{"compound": "HgLa₂O₂S₂", "space_group": "P4₂/nmc", "method": "r²SCAN", "lanthanum electric field gradient (Vzz) [×10²¹ V/m²]": 8.88, "size of the La NMR quadrupolar coupling CQ [MHz]": 44.3, "highest nuclear quadrupole resonance frequency of lanthanum [MHz]": 9.48, "oxygen electric field gradient (Vzz) [×10²¹ V/m²]": 0.72, "asymmetry parameter of the electric field gradient at O": 0.32}
{"compound": "SrAgF4", "space_group": "I4/mcm", "system": "at 300 K", "method": "r²SCAN", "lattice thermal conductivity κL [W/(m·K)]": 3.3, "isotopically pure κph [W/(m·K)]": 3.3, "κ_lat (grain size 100 nm) [W/(m·K)]": 2.2, "thermal diffusivity of the lattice [mm²/s]": 1.4, "ρc_v [MJ/(m³ K)]": 2.41, "anharmonic phonon linewidth as a percentage of phonon frequency (weighted by heat capacity)": 3.4}
{"compound": "RuPtYBa₃O₉", "space_group": "C2/m", "method": "r²SCAN", "computed smallest valence-to-conduction band separation at the same k-point [eV]": 0.72, "computed band gap with SOC [eV]": 0.56}
{"compound": "LaMgNi10", "space_group": "Pmmm", "method": "r²SCAN", "plasma energy [eV]": 3.71, "√⟨v_F²⟩ [×10⁵ m/s]": 2.96, "bulk resistivity × electron mean free path [×10⁻¹⁶ Ω m²]": 12.5, "lowest plasma frequency ωp [eV]": 3.39, "maximum plasma frequency [eV]": 3.98, "ρ0λ along the best axis [×10⁻¹⁶ Ω m²]": 10.1}